Calculated properties

With PBE, we obtain for Zr4OsIr2Cl2 in P-4m2 a volume of the unit cell of 191.7 Å³, a number of formula units Z of 1 and a volume per atom of 21.30 Å³.
Calculations on Hf3Zr3NiSb2 in P-62m with PBEsol yield a volume of the conventional unit cell (9 atoms) of 183.3 Å³.
Calculations on Ag$_{5}$Al in P4/mmm with AM05 yield a unit cell volume of 98.41 Å³ and a number of atoms in the cell of 6.
With PBEsol, we obtain for ordered SrMg$_{0.25}$Zn$_{0.75}$ in Cmmm a volume of the conventional unit cell of 472.0 Å³ and a number of atoms in the cell of 16.
With PET-MAD-S 1.6 (machine-learned potential), we obtain for Ta$_{3}$C$_{2}$P in P6$_{3}$/mmc a unit cell volume (12 atoms) of 152.2 Å³.
With HSE06+D3, we obtain for Hg$_{3}$(BF$_{4}$)$_{2}$F$_{4}$ in P-3c1 a cell volume V of 479.4 Å³ and a number of formula units Z of 2.
Calculations on Pb3Hf2ZrO9 in P3m1 with MACE-MPA-0 (machine-learned potential) yield a volume of the unit cell (15 atoms) of 223.2 Å³.
Calculations on YNi$_{6}$Sn$_{6}$ in P6/mmm with r²SCAN yield a cell volume V of 216.3 Å³ and a number of formula units Z of 1.
With GFN1-xTB (tight binding), we obtain for GaIn$_{6}$P$_{7}$ in R3m a volume of the conventional unit cell (hexagonal axes) of 1088 Å³ and a number of atoms in the cell of 42.
Calculations on ordered OsSi$_{0.5}$Ge$_{0.5}$ in P2$_{1}$ with PBEsol yield a unit-cell volume (8 atoms) of 112.0 Å³.
Calculations on Li$_{2}$Ca$_{4}$HgCd in R-3m with PBEsol yield a cell volume (hexagonal axes) of 654.3 Å³, a number of formula units Z of 3 and a volume per atom of 27.26 Å³.
Calculations on CsRbMg$_{2}$P$_{2}$ in P4mm with HSE06 yield a unit cell volume of 169.5 Å³ and a number of formula units Z of 1.
With MEAM (force field), we obtain for MnFe$_{8}$ in I4/mmm a cell volume V of 212.3 Å³, a number of atoms in the cell of 18 and a volume per atom of 11.79 Å³.
Calculations on YB4 in P4/mbm with HSE06 yield a volume of the conventional unit cell (Z = 4) of 201.0 Å³ and a volume per atom of 10.05 Å³.
Calculations on strontium metaborate in Pbcn with r²SCAN yield a unit cell volume of 344.1 Å³, a number of atoms in the cell of 28 and a volume per atom of 12.29 Å³.
With LDA, we obtain for KAgSnCl$_{6}$ in P312 a volume of the unit cell of 242.7 Å³ and a number of formula units Z of 1.